Within r2SCAN meta-GGA, TaRhPdPt in I$\bar{4}$m2 is found to have a ΔH$_{f}$ of -0.63 eV atom⁻¹. Within r2SCAN meta-GGA, CaLa$_{4}$Fe in P2$_{1}$/m is found to have a ΔH$_{f}$ of 0.16 eV atom⁻¹. Within DFT (PBEsol), La$_{2}$PtCuAl$_{4}$ in Amm2 is found to have a ΔH$_{f}$ of -0.67 eV atom⁻¹. Y4RuZn in C2/c was studied in r2SCAN meta-GGA, where its ΔH$_{f}$ equals -0.29 eV atom⁻¹. C$_{14}$H$_{12}$F$_{4}$Br$_{2}$N$_{2}$ in P2$_{1}$/c was studied in optB88-vdW (remark: doubtful: it includes the strain energy of another functional's geometry), where its ΔH$_{f}$ equals -0.30 eV atom⁻¹. HfFeGe in P$\bar{6}$2m was studied in r2SCAN meta-GGA, where its ΔH$_{f}$ equals -0.55 eV atom⁻¹. Within HSE06 hybrid DFT, ScPd$_{2}$Ga$_{4}$ in R$\bar{3}$m is found to have a ΔH$_{f}$ of -0.72 eV atom⁻¹. Within r2SCAN meta-GGA, Y$_{5}$Hf in Cmmm is found to have a ΔH$_{f}$ of 0.16 eV atom⁻¹. Fr$_{2}$KYF$_{6}$ in Fm$\bar{3}$m was studied in r2SCAN meta-GGA, where its ΔH$_{f}$ equals -3.57 eV atom⁻¹. Sr$_{16}$V$_{12}$O$_{39}$ in P1 was studied in r2SCAN+U, where its ΔH$_{f}$ equals -2.97 eV atom⁻¹. Within r2SCAN meta-GGA, SrNb$_{2}$O$_{4}$ in Pbcm is found to have a ΔH$_{f}$ of -2.89 eV atom⁻¹. TlAgCeBr$_{6}$ in P$\bar{3}$1c was studied in r2SCAN+rVV10, where its ΔH$_{f}$ equals -1.27 eV atom⁻¹.